[r2SCAN+D3(BJ)] 2H β-GaSe: unit-cell volume = 196.1 Å³, number of formula units Z = 4
[MACE-MPA-0 (machine-learned potential)] Au7Pd2In2 [Immm]: unit-cell volume = 417.5 Å³, number of atoms in the cell = 22
[DFT (PBEsol)] Na4TlF4Br [C2/m]: unit-cell volume = 329.1 Å³, number of formula units Z = 2, volume per atom = 16.46 Å³
[DFT-LDA] HfAg2In [F-43m]: unit-cell volume = 286.9 Å³, number of atoms in the cell = 16
[DFT (r2SCAN)] CsIr2Ga2 [I4/mmm]: unit-cell volume = 206.9 Å³, number of atoms in the cell = 10
[DFT (r2SCAN)] MnCrO4 [Cmmm]: unit-cell volume = 111.8 Å³, number of formula units Z = 2
[DFT (PBEsol)] Mg2WB6 [P6/mmm]: unit-cell volume (Z = 1) = 82.35 Å³, volume per atom = 9.150 Å³
[r2SCAN+SOC] Mg2RhAl3 [R-3m]: unit-cell volume (hexagonal axes) = 299.7 Å³, number of atoms in the cell = 18